Calculations on CaRu2GeAs (I4mm) with SevenNet-l3i5 (machine-learned potential) yield a bulk modulus of 103 GPa.